| Crystal | Symmetry | Theory | Remark | Total magnetic moment [μB per formula unit] |
|---|---|---|---|---|
| HfLaSbO₅ | C2/m, no. 12 | r2SCAN+rVV10 | - | 0.00 |
| SrPd3O4 | Pm-3n | r2SCANh | - | 0.00 |
| VTa₂MoO₈ | Cm, no. 8 | hybrid DFT (HSE06) | another spin order may be lower | 3.0 |
| AlPt₈Pd₄Ni | P4/mbm, no. 127 | DFT (r2SCAN) | the magnetic order is undecided | 3.91 |
| cubic double perovskite OsBa₂NaO₆ | - | DFT (r2SCAN) | - | 1.0 |
| Ni₁₆Ca₆Si₇ | Fm3̄m, no. 225 | DFT (r2SCAN) | - | 2.82 |
| CrVO4-type vanadium(III) phosphate | Cmcm, no. 63 | r2SCAN+U | - | 0.00 |
| Bi₂Sn₂La₅ | Cmce, no. 64 | r2SCAN+rVV10 | - | 0.95 |
| PtCoFe₂ | Pmmm, no. 47 | DFT (PBEsol) | another spin order may be lower | 7.21 |
| Tl₂Li₁₀S₇ | Pmm2, no. 25 | r2SCAN+rVV10 | - | 0.00 |
| CsCl3 | P4/mmm | DFT (r2SCAN) | - | 0.00 |
| VOCl2 | Imm2 | DFT (r2SCAN) | - | 0.00 |
| SnThB | P6₃/mmc, no. 194 | DFT (PBE) | - | 0.00 |
| Al₃Zn₂Sb₃Se₂ | R3m, no. 160 | hybrid DFT (HSE06) | - | 0.00 |
| PtCu₂Cl₆ | R3̄, no. 148 | r2SCAN+rVV10 | - | 0.00 |
| FeNiP | P21/m | DFT (r2SCAN) | - | 0.00 |
| Na₅AsSe₄Br₂ | Amm2, no. 38 | r2SCAN+rVV10 | - | 0.00 |
| La2Ni6Zn9Al2 | R-3m | DFT (r2SCAN) | - | 0.00 |
| MoZr₂S₆ | C2/m, no. 12 | hybrid DFT (HSE06) | another spin order may be lower | 2.00 |
| Fe₂Na₂F₇ | Imma, no. 74 | r2SCAN+U | - | 1.00 |
| Ni₂SbP | P2₁2₁2₁, no. 19 | r2SCAN+rVV10 | - | 0.00 |
| Heusler SnFeRu₂ | - | DFT (r2SCAN) | - | 4.35 |
| Fe₂Ni | Fm3̄m, no. 225 | r2SCAN+rVV10 | another spin order may be lower | 6.80 |
| PrKSiS₄ | P2₁, no. 4 | HSEsol | 4f moments left out | 0.00 |